{"compound": "Ba3Au2Al9", "space_group": "Immm, orthorhombic", "method": "r2SCAN meta-GGA", "G [GPa]": 36.0, "Young's modulus E [GPa]": 87.5, "Poisson coefficient": 0.21, "mass density [g/cc]": 5.11, "inverse volume compressibility [GPa]": 47.7, "elastic anisotropy index Aᵁ": 0.47}
{"compound": "Y2Pd3CuSn4", "space_group": "P-4m2, tetragonal", "method": "r2SCAN meta-GGA", "bare Drude plasma energy [eV]": 5.15, "smallest principal Drude plasma energy ħω_p [eV]": 4.80, "lowest bulk plasmon energy [eV]": 13.11, "plasmonic figure of merit −ε′/ε″ at 633 nm": 0.28, "solar absorptance of an opaque sample [%]": 41, "light transmittance τ_v of a 10 nm layer [%]": 34}